DFT (r2SCAN) gives Al5Mo in R-3c a unit cell volume (hexagonal axes, Z = 6) of 545.8 Å³.

PET-MAD-S 1.6 (machine-learned potential) predicts that chalcopyrite CdGeP2 in I-42d has a unit cell volume (16 atoms) of 360.0 Å³.

PET-OMat-S (machine-learned potential) gives Sn4Cu2Pd in R-3m a unit-cell volume (hexagonal axes, 21 atoms) of 441.5 Å³.

DFT (PBEsol) predicts that Al3AgTi2 in R-3m has a unit cell volume (hexagonal axes, Z = 3) of 286.9 Å³.

DFT (PBEsol) gives B2 AuY in Pm-3m a cell volume V (Z = 1) of 44.72 Å³.

SevenNet-l3i5 (machine-learned potential) gives TlCoCr2 in Fm-3m a conventional cell volume of 237.4 Å³ and a number of formula units Z of 4.

r2SCAN+rVV10 predicts that Y6SnTe5 in C2/m has a cell volume of 701.3 Å³ and a number of atoms in the cell of 24.

DFT (r2SCAN) predicts that Mn2CuPb in F-43m has a volume of the unit cell (Z = 4) of 266.9 Å³.